First-principles data

1. In4Ga3AlSb8 (P-4m2, #115): PET-OMat-S (machine-learned potential) wavenumber of the lowest-lying optical phonon at the Brillouin zone centre (negative if imaginary) 26.70 cm⁻¹, direction-averaged lattice contribution to the thermal conductivity at 300 K 8.817 W m⁻¹ K⁻¹, κ_L perpendicular to c at 300 K 9.716 W m⁻¹ K⁻¹, c-axis component of the lattice thermal conductivity tensor at 300 K 7.019 W m⁻¹ K⁻¹, direction-averaged lattice contribution to the thermal conductivity at 300 K with every element isotopically pure 8.877 W m⁻¹ K⁻¹
2. SrAg2Te2 (P-3m1): MACE-MPA-0 (machine-learned potential) V/N 30 Å^3/atom
3. Bi2Se3 monolayer in contact with Sn (101): r²SCAN+rVV10 rigid work of separation 0.413 J m⁻², height of the monolayer above the substrate surface 2.895 Å, work function Φ of the contact 4.264 eV, shift of the vacuum level caused by the 2D overlayer 0.390 eV
4. Ca2P2S6 (P21/c, #14), Se-for-S substitution (Se_S), site 4e at 0.27 0.69 0.95, in the growth that favours it most: r²SCAN with HSE06 band edges (remark: further charges may be stable) formation energy (E_F = E_g/2) 0.01 eV
5. Sr2GaGe (Amm2): DFT (r2SCAN) calculated E_gap 0.0 eV
6. La3Au3Sb4 (I-43d, #220), at 300 K: r²SCAN+rVV10 lattice thermal conductivity κ_L 1.6 W m⁻¹ K⁻¹, isotopically pure lattice thermal conductivity 1.7 W m⁻¹ K⁻¹, polycrystalline lattice thermal conductivity (100 nm grain size) 1.0 W m⁻¹ K⁻¹, lattice thermal diffusivity 1.0 mm²/s, C_V/V 1.55 MJ/(m³ K), heat-capacity-weighted anharmonic linewidth-to-frequency ratio in percent 1.5
7. SrLa2InN (P4/mmm): r²SCAN+rVV10 In 5p orbital occupancy per atom 2.7, centroid of the occupied In 5p PDOS (E_F = 0) -0.78 eV, N 2p orbital occupancy per atom 4.1, centroid of the occupied N 2p PDOS (E_F = 0) -2.63 eV
8. Rb2Li2CaBr6 (C2/m, #12): r²SCAN+rVV10 shifted to the HSE06 gap long-wavelength index of refraction 1.66, electronic dielectric constant 2.74, n at 589 nm 1.68, long-wavelength Δn 0.012, birefringence at 589 nm 0.012, Abbe's number 36